According to r2SCAN + SOC, conduction electrons in CdAg$_2$GeTeSe$_3$ (Cm, no. 8) (remark: The undoped crystal's own electrons and holes change the coefficient by 10 μV/K or more up to 10¹⁸ per cm³ at 600 K and up to 10¹⁹ at 900 K, and the second set's often at heavier doping and lower temperature too. Those values hang on the gap, and on giving electrons and holes the same relaxation time. r2SCAN usually makes a gap too narrow. HSE06 gives these bands a gap of 0.65 eV) has a highest power factor over relaxation time (with a coefficient of at least 100 microvolt per K, 600 K) of 2.5 ×10¹⁰ W/(m K² s) and a highest power factor over relaxation time (with a coefficient of at least 100 microvolt per K, 900 K) of 10 ×10¹⁰ W/(m K² s).
At the HSE06 + SOC level, holes in Bi$_2$YO$_4$Cl (P4/mmm, no. 123) shows a highest power factor over relaxation time (300 K) of 9.6 ×10¹⁰ W/(m K² s), a highest power factor over relaxation time (600 K) of 29 ×10¹⁰ W/(m K² s) and a highest power factor over relaxation time (900 K) of 46 ×10¹⁰ W/(m K² s).
At the HSE06 + SOC level, holes in SrGa2O4 (P21/c) (remark: The holes are so heavy that they may hop rather than move in bands, which the calculation assumes) shows a highest power factor over relaxation time (300 K) of 1.0 ×10¹⁰ W/(m K² s), a highest power factor over relaxation time (600 K) of 0.59 ×10¹⁰ W/(m K² s) and a highest power factor over relaxation time (900 K) of 0.58 ×10¹⁰ W/(m K² s).
At the HSE06 + SOC level, electrons in Ag2BeSnS4 (I-42m) shows a highest power factor over relaxation time (300 K) of 4.7 ×10¹⁰ W/(m K² s), a highest power factor over relaxation time (600 K) of 14 ×10¹⁰ W/(m K² s) and a highest power factor over relaxation time (900 K) of 27 ×10¹⁰ W/(m K² s).
According to r2SCAN + SOC, electrons in Zn2Ge3O8 (P4332) has a highest power factor over relaxation time (300 K) of 2.2 ×10¹⁰ W/(m K² s), a highest power factor over relaxation time (600 K) of 6.1 ×10¹⁰ W/(m K² s) and a highest power factor over relaxation time (900 K) of 11 ×10¹⁰ W/(m K² s).
According to HSE06 + SOC, conduction electrons in ordered Hg$_{0.5}$Cd$_{0.5}$S (R3m, no. 160) has a highest power factor over relaxation time (300 K) of 1.3 ×10¹⁰ W/(m K² s), a highest power factor over relaxation time (600 K) of 3.5 ×10¹⁰ W/(m K² s) and a highest power factor over relaxation time (900 K) of 6.4 ×10¹⁰ W/(m K² s).
At the r2SCAN + SOC level, holes in ordered BeSn$_{0.5}$Ge$_{0.5}$As$_2$ (I-4, no. 82) (remark: The undoped crystal's own electrons and holes change the coefficient by 10 μV/K or more up to 10¹⁸ per cm³ at 900 K, and the second set's often at heavier doping and lower temperature too. Those values hang on the gap, and on giving electrons and holes the same relaxation time. r2SCAN usually makes a gap too narrow. HSE06 gives these bands a gap of 1.19 eV) shows a highest power factor over relaxation time (300 K) of 7.2 ×10¹⁰ W/(m K² s), a highest power factor over relaxation time (600 K) of 27 ×10¹⁰ W/(m K² s) and a highest power factor over relaxation time (900 K) of 55 ×10¹⁰ W/(m K² s).
According to r2SCAN + SOC, electrons in defect chalcopyrite CdGa2S4 (I-4) has a highest power factor over relaxation time (300 K) of 2.0 ×10¹⁰ W/(m K² s), a highest power factor over relaxation time (600 K) of 5.4 ×10¹⁰ W/(m K² s) and a highest power factor over relaxation time (900 K) of 9.7 ×10¹⁰ W/(m K² s).